Task: estimate the r²SCAN result for rhombohedral HfNb(PO$_4$)$_3$ (space group R3c).
Answer: mean Bader charge (Hf) 2.88 e, mean Bader charge (Nb) 3.03 e, mean Bader charge (P) 3.93 e and mean Bader charge (O) -1.47 e

Task: estimate the r²SCAN result for Sc6Ru5Ge (space group Immm).
Answer: mean Bader charge (Sc) 1.49 e, mean Bader charge (Ru) -1.53 e and mean Bader charge (Ge) -1.29 e

Q: What does r²SCAN give for orthorhombic Sc$_6$Co$_2$Al (space group Immm)?
A: The mean Bader charge (Sc) is 1.18 e, the mean Bader charge (Co) is -2.42 e and the mean Bader charge (Al) is -2.27 e.

Task: estimate the r²SCAN result for Li2CaTa2O7 (space group Pnma).
Answer: mean Bader charge (Li) 0.90 e, mean Bader charge (Ca) 1.61 e, mean Bader charge (Ta) 3.02 e and mean Bader charge (O) -1.35 e

Q: What does r²SCAN give for tetragonal BaCa$_2$LaAu (space group P4/mmm)?
A: The mean Bader charge (Ba) is 0.63 e, the mean Bader charge (Ca) is 1.13 e, the mean Bader charge (La) is 0.07 e and the mean Bader charge (Au) is -2.95 e.

Q: What does r²SCAN give for K2TiSi6O15 (space group P21)?
A: The mean Bader charge (K) is 0.90 e, the mean Bader charge (Ti) is 2.47 e, the mean Bader charge (Si) is 3.34 e and the mean Bader charge (O) is -1.62 e.

Q: What does r2SCAN+rVV10 give for triclinic C$_{14}$H$_{10}$BrNO$_2$ (space group P$\bar{1}$)?
A: The mean Bader charge (C) is 0.22 e, the mean Bader charge (H) is 0.07 e, the mean Bader charge (O) is -1.19 e, the mean Bader charge (N) is -1.27 e and the mean Bader charge (Br) is -0.06 e.

Q: What does r²SCAN give for ZrSnSi2O7 (space group C2)?
A: The mean Bader charge (Zr) is 2.74 e, the mean Bader charge (Sn) is 1.54 e, the mean Bader charge (Si) is 3.33 e and the mean Bader charge (O) is -1.56 e.

Task: estimate the r²SCAN result for tetragonal Zr$_5$MoRu$_4$ (space group P4/mmm).
Answer: mean Bader charge (Zr) 1.46 e, mean Bader charge (Mo) -1.11 e and mean Bader charge (Ru) -1.55 e

Task: estimate the r²SCAN result for monoclinic Cd$_5$(BO$_3$)$_3$Cl (space group Cm).
Answer: mean Bader charge (Cd) 1.36 e, mean Bader charge (B) 2.41 e, mean Bader charge (O) -1.49 e and mean Bader charge (Cl) -0.61 e

Task: estimate the r²SCAN result for tetragonal GdCuOTe (space group P4/nmm).
Answer: mean Bader charge (Gd) 2.04 e, mean Bader charge (Cu) 0.24 e, mean Bader charge (O) -1.37 e and mean Bader charge (Te) -0.90 e

Task: estimate the r²SCAN result for monoclinic Sc$_3$ZrNi (space group C2/m).
Answer: mean Bader charge (Sc) 1.10 e, mean Bader charge (Zr) -1.00 e and mean Bader charge (Ni) -2.23 e

Q: What does r²SCAN give for monoclinic LiAgRhF$_5$ (space group C2/c)?
A: The mean Bader charge (Li) is 0.91 e, the mean Bader charge (Ag) is 0.82 e, the mean Bader charge (Rh) is 1.68 e and the mean Bader charge (F) is -0.68 e.

Q: What does r2SCAN+rVV10 give for tetragonal Tl$_2$AgPdCl$_6$ (space group I4/m)?
A: The mean Bader charge (Tl) is 0.80 e, the mean Bader charge (Ag) is 0.75 e, the mean Bader charge (Pd) is 0.88 e and the mean Bader charge (Cl) is -0.54 e.

Task: estimate the r²SCAN result for orthorhombic ordered Ta$_{2.2}$Nb$_{0.8}$B$_4$ (space group Immm).
Answer: mean Bader charge (Ta) 1.20 e, mean Bader charge (Nb) 1.42 e and mean Bader charge (B) -0.94 e

Task: estimate the r2SCAN+U result for orthorhombic CsSrCrF$_6$ (space group Imma).
Answer: mean Bader charge (Cs) 0.94 e, mean Bader charge (Sr) 1.73 e, mean Bader charge (Cr) 2.06 e and mean Bader charge (F) -0.79 e

Q: What does r²SCAN give for BaSm2Ti3O10 (space group Cmcm)?
A: The mean Bader charge (Ba) is 1.63 e, the mean Bader charge (Sm) is 2.23 e, the mean Bader charge (Ti) is 2.32 e and the mean Bader charge (O) is -1.30 e.

Q: What does r²SCAN give for monoclinic Y$_2$CoZn$_3$ (space group Cm)?
A: The mean Bader charge (Y) is 1.61 e, the mean Bader charge (Co) is -0.87 e and the mean Bader charge (Zn) is -0.78 e.

Q: What does r²SCAN give for NbS (space group I41md)?
A: The mean Bader charge (Nb) is 1.26 e and the mean Bader charge (S) is -1.26 e.

Task: estimate the r2SCAN+rVV10 result for Rb2CaCdP2 (space group Ibam).
Answer: mean Bader charge (Rb) 0.73 e, mean Bader charge (Ca) 1.36 e, mean Bader charge (Cd) 0.45 e and mean Bader charge (P) -1.64 e

Q: What does r²SCAN give for hexagonal V$_4$ZnGeC$_2$ (space group P$\bar{6}$m2)?
A: The mean Bader charge (V) is 1.24 e, the mean Bader charge (Zn) is -0.55 e, the mean Bader charge (Ge) is -0.79 e and the mean Bader charge (C) is -1.81 e.

Task: estimate the r2SCAN+rVV10 result for triclinic Ag$_2$HgPdCl$_6$ (space group P$\bar{1}$).
Answer: mean Bader charge (Ag) 0.58 e, mean Bader charge (Hg) 0.92 e, mean Bader charge (Pd) 0.66 e and mean Bader charge (Cl) -0.46 e

Task: estimate the r²SCAN result for monoclinic Y$_3$Au$_7$Al$_4$ (space group C2/m).
Answer: mean Bader charge (Y) 1.78 e, mean Bader charge (Au) -1.66 e and mean Bader charge (Al) 1.57 e

Q: What does r2SCAN+rVV10 give for rhombohedral Y$_8$Ge$_3$BiTe$_4$ (space group R$\bar{3}$m)?
A: The mean Bader charge (Y) is 1.73 e, the mean Bader charge (Ge) is -2.13 e, the mean Bader charge (Bi) is -1.73 e and the mean Bader charge (Te) is -1.42 e.